Calculated properties

crystal; space group; theory; result
cubic Mg4Pd7Ga6; Im-3m, no. 229; r2SCAN meta-GGA; "cell volume V (34 atoms) 548.1 Å³; volume per atom 16.12 Å³"
monoclinic EuGaO3; C2/m, no. 12; PET-OMat-S (machine-learned potential); volume of the conventional unit cell (20 atoms) 287.6 Å³